Simulation summary

Formula, Symmetry, System, Method, Remark, Result
Y2Co9Ni6Cu2, #12, "double counting: fixed, kelvin: 600", PBEsol+DMFT at 600 K with a fixed double counting, -, "magnetic-ion character at the poorer band edge in DMFT, set to 0 if gapless or if a wide band determines the gap 0.0 %"
TaW2CN2, #187, -, PET-MAD-S 1.6 (machine-learned potential), -, min. optical phonon freq. at Γ (imag. as negative) 109.4 cm-1
K3MoF6, #225, -, r2SCAN+U, the magnetic order is undecided, net magnetic moment μ 0.30 Bohr magnetons per atom
CsMn2F6, Fd-3m, -, r²SCAN, -, net magnetic moment μ 1.00 Bohr magnetons per atom